h-ZrRuP [P-62m] by r²SCAN -> cell volume 137.0 Å³, number of atoms in the cell 9, volume per atom 15.22 Å³
CdIr$_2$F$_{12}$ [C2/c, no. 15] by r²SCAN -> unit cell volume (60 atoms) 844.8 Å³
Li$_3$Ag [Fm$\bar{3}$m, no. 225] by PET-OMat-S (machine-learned potential) -> volume of the conventional unit cell (Z = 4) 268.5 Å³, volume per atom 16.78 Å³
CSi3 [P3m1] by GFN1-xTB (tight binding) -> volume of the conventional unit cell 65.13 Å³, number of formula units Z 1
C2Cl4N3P [Cmcm] by r2SCAN+D4 -> volume of the unit cell (Z = 4) 776.9 Å³
ErSi [Cmcm, no. 63] by r²SCAN -> cell volume V 166.6 Å³, number of formula units Z 4
Y$_{27}$NiB$_{53}$ [P$\bar{6}$m2, no. 187] by r²SCAN -> volume of the unit cell (Z = 1) 991.4 Å³
In$_2$CuAu$_3$Sn$_3$ [P3m1, no. 156] by vdW-DF-C09 -> cell volume (9 atoms) 205.7 Å³
In$_5$NAs$_4$ [R3m, no. 160] by BEEF-vdW -> unit cell volume (hexagonal axes) 820.5 Å³, number of atoms in the cell 30, volume per atom 27.35 Å³
TiW [R3] by EAM (force field) -> volume of the conventional unit cell (hexagonal axes) 415.5 Å³, number of atoms in the cell 24, volume per atom 17.31 Å³
K$_2$PdF$_6$ [P$\bar{3}$m1, no. 164] by BLYP -> cell volume 146.5 Å³, number of formula units Z 1
MgNi4P3 [P4/mmm] by r²SCAN -> unit-cell volume (Z = 1) 100.5 Å³, volume per atom 12.56 Å³
GdAu$_2$ [P6/mmm, no. 191] by r²SCAN -> volume of the unit cell (3 atoms) 66.03 Å³
Ga$_2$AlSb$_3$ [Cm, no. 8] by AM05 -> unit cell volume (Z = 4) 705.2 Å³
Ra2ThTiO6 [Fm-3m] by r²SCAN -> unit cell volume 636.0 Å³, number of formula units Z 4
AgLiCdSiSe4 [I-4] by PET-OMat-S (machine-learned potential) -> unit cell volume 407.4 Å³, number of atoms in the cell 16